Compound  Symmetry  System  Functional  Remark  Result
Ca2Bi  No. 139  -  HSE06 with spin–orbit coupling  -  intrinsic electrical conductivity divided by the relaxation time at 300 K 0.00071 ×10¹⁸ per Ω m s; intrinsic electrical conductivity divided by the relaxation time at 600 K 0.14 ×10¹⁸ per Ω m s; intrinsic electrical conductivity divided by the relaxation time at 900 K 1.0 ×10¹⁸ per Ω m s
bixbyite In2O3  -  In-vacancy-assisted migration of In-site B, -3 charge state  RPA+ on HSE06's orbitals  this method missed its lab check  migration energy for three-dimensional diffusion 2.30 eV